Crystal  Functional  Remark  Harmonic (Allen-Feldman) thermal conductivity at 600 K [W/m-K]
a-Ge$_7$Se$_{68}$S$_{25}$  r2SCAN+rVV10  a learned potential made the glass; this method failed its lab check; its conductivities tend to be low  0.129
a-Si$_{0.66}$Ca$_{0.34}$O$_{0.526}$N$_{0.756}$  r2SCAN+rVV10  a learned potential made the glass; this method failed its lab check; its conductivities tend to be low  1.16